Calculated properties

LiEuBi (Pnma) | HSE | computed least direct gap 0.32 eV
MgSiAsP (I212121) | HSE | computed least direct gap 1.85 eV
MgSiF₆ (P-31c) | HSE | computed least direct gap 10.36 eV | computed band gap with spin-orbit coupling 10.33 eV
CsK(OH)I (P21/m) | HSE | computed least direct gap 4.61 eV | computed band gap with spin-orbit coupling 4.46 eV | computed least direct gap with spin-orbit coupling 4.46 eV
LiZnAsS₄ (I-4) | HSE | computed least direct gap 3.41 eV | computed band gap with spin-orbit coupling 3.12 eV
CuPt₂S₄ (P2/m) | HSE | computed least direct gap 1.36 eV | computed band gap with spin-orbit coupling 0.98 eV | computed least direct gap with spin-orbit coupling 1.34 eV
Tl₂PbHgCl₆ (R3) | HSE | computed least direct gap 3.39 eV | computed band gap with spin-orbit coupling 2.61 eV | computed least direct gap with spin-orbit coupling 3.23 eV
KCdScTe₃ (Cmcm) | HSE | computed least direct gap 1.79 eV
SiTe3 (Pnma) | HSE | computed least direct gap 0.77 eV | computed band gap with spin-orbit coupling 0.39 eV | computed least direct gap with spin-orbit coupling 0.81 eV
RbCuHfTe3 (P21/m) | r2SCAN+rVV10 | computed least direct gap 0.23 eV | computed band gap with spin-orbit coupling 0.10 eV
C₁₂H₁₂Br₂CdN₂O₂ (P-1) | HSE | computed least direct gap 3.65 eV | computed band gap with spin-orbit coupling 3.46 eV
Cs₃MgF₅ (I4/mcm) | HSE | computed least direct gap 7.06 eV | computed band gap with spin-orbit coupling 7.05 eV
ullmannite-type BiIrSe | HSE | computed least direct gap 1.61 eV | computed band gap with spin-orbit coupling 1.01 eV | computed least direct gap with spin-orbit coupling 1.41 eV
In₃SBr₇ (P3m1) | HSE | computed least direct gap 3.32 eV | computed band gap with spin-orbit coupling 3.18 eV | computed least direct gap with spin-orbit coupling 3.19 eV
FeSb(P₂O₇)₂ (Pna2₁) | HSE | computed least direct gap 4.25 eV | computed band gap with spin-orbit coupling 4.21 eV
K₃CeNp₂Se₆ (C2/m) | HSE | computed least direct gap 1.96 eV